Calculated properties

When BaPt$_{4}$Sn$_{12}$ in Im$\bar{3}$ is calculated with DFT (r2SCAN), the energy above hull is 0.0 meV/atom, the cohesive energy is 4.21 eV/atom, the states at Fermi level is 0.44 per eV per atom, the unenhanced Sommerfeld coefficient is 17.5 mJ/(mol K²), the density is 9.05 g/cm³ and the formation energy with spin-orbit coupling is -0.438 eV/atom. When Dy$_{3}$Cu$_{4}$Sn$_{4}$ in Immm is calculated with DFT (r2SCAN) (remark: 4f levels left out), the energy above hull is 0.0 meV/atom, the states at Fermi level is 0.19 per eV per atom, the unenhanced Sommerfeld coefficient is 5.0 mJ/(mol K²), the density is 9.00 g/cm³ and the formation energy with spin-orbit coupling is -0.567 eV/atom. We ran r2SCAN+rVV10 on CuMnGaTe$_{4}$ in P4$_{1}$22 and found that its energy above hull is 87 meV/atom, its cohesive energy is 3.22 eV/atom, its states at Fermi level is 0.24 per eV per atom, its unenhanced Sommerfeld coefficient is 3.92 mJ/(mol K²), its density is 6.47 g/cm³ and its formation energy with spin-orbit coupling is -0.271 eV/atom. We ran r2SCAN+U+rVV10 on Ca$_{2}$AgMnCl$_{8}$ in P2/m and found that its energy above hull is 52 meV/atom, its states at Fermi level is 0.38 per eV per atom, its unenhanced Sommerfeld coefficient is 10.9 mJ/(mol K²) and its density is 2.93 g/cm³. We ran DFT (r2SCAN) on La$_{3}$Pt$_{2}$Al$_{9}$ in Immm and found that its energy above hull is 70 meV/atom, its cohesive energy is 4.69 eV/atom, its states at Fermi level is 0.39 per eV per atom, its unenhanced Sommerfeld coefficient is 12.9 mJ/(mol K²), its density is 6.10 g/cm³ and its formation energy with spin-orbit coupling is -0.726 eV/atom. We ran r2SCAN+rVV10 on Bi$_{4}$Se$_{2}$S in R$\bar{3}$m and found that its energy above hull is 11 meV/atom, its cohesive energy is 2.97 eV/atom, its states at Fermi level is 0.08 per eV per atom, its unenhanced Sommerfeld coefficient is 1.26 mJ/(mol K²), its density is 8.13 g/cm³ and its formation energy with spin-orbit coupling is -0.254 eV/atom. As measured, Bi4Se2S (R-3m) has a density of 8.12 g/cm³ (laitakarite). When Ba$_{4}$NpTa$_{3}$O$_{12}$ in Im$\bar{3}$m is calculated with DFT (r2SCAN), the energy above hull is 75 meV/atom, the cohesive energy is 6.69 eV/atom, the states at Fermi level is 0.36 per eV per atom, the unenhanced Sommerfeld coefficient is 16.8 mJ/(mol K²), the density is 8.63 g/cm³ and the formation energy with spin-orbit coupling is -3.171 eV/atom. When Ba2CuHfS5 in Cmc21 is calculated with r2SCAN+rVV10, the energy above hull is 66 meV/atom, the cohesive energy is 5.16 eV/atom, the states at Fermi level is 0.36 per eV per atom, the unenhanced Sommerfeld coefficient is 7.65 mJ/(mol K²), the density is 5.17 g/cm³ and the formation energy with spin-orbit coupling is -1.755 eV/atom. We ran DFT (r2SCAN) on Sc2RhPd in Fm-3m and found that its energy above hull is 16 meV/atom, its cohesive energy is 5.37 eV/atom, its states at Fermi level is 0.53 per eV per atom, its unenhanced Sommerfeld coefficient is 5.00 mJ/(mol K²) and its density is 7.22 g/cm³. We ran DFT (r2SCAN) on LaMgAuGe$_{2}$ in I$\bar{4}$m2 and found that its energy above hull is 20 meV/atom, its cohesive energy is 4.05 eV/atom, its states at Fermi level is 0.52 per eV per atom, its unenhanced Sommerfeld coefficient is 6.15 mJ/(mol K²), its density is 7.93 g/cm³ and its formation energy with spin-orbit coupling is -0.700 eV/atom. When Sc$_{3}$NiPt$_{2}$ in P$\bar{3}$m1 is calculated with DFT (r2SCAN), the energy above hull is 5 meV/atom, the cohesive energy is 5.72 eV/atom, the states at Fermi level is 0.58 per eV per atom, the unenhanced Sommerfeld coefficient is 8.22 mJ/(mol K²), the density is 9.46 g/cm³ and the formation energy with spin-orbit coupling is -1.025 eV/atom. We ran DFT (r2SCAN) on PdPt$_{3}$Cu$_{2}$ in P$\bar{3}$m1 and found that its energy above hull is 7 meV/atom, its cohesive energy is 4.96 eV/atom, its states at Fermi level is 0.78 per eV per atom, its unenhanced Sommerfeld coefficient is 11.04 mJ/(mol K²), its density is 16.05 g/cm³ and its formation energy with spin-orbit coupling is -0.130 eV/atom.